DFT results

- URbSeS (No. 160): r²SCAN+rVV10 current spin polarisation P 100 %
- Ta2WTe4Se2 (P3m1): r²SCAN+rVV10 current spin polarisation P 0.0 %
- PuYBr5 (No. 11): r²SCAN+rVV10 current spin polarisation P 100 %
- V2TiSe4S2 (No. 156): r²SCAN+rVV10 current spin polarisation P 34 %
- Pt7Co3 (No. 12): r2SCAN meta-GGA current spin polarisation P 23 %
- CuCeKTe4 (No. 129): r²SCAN+rVV10 current spin polarisation P -20 %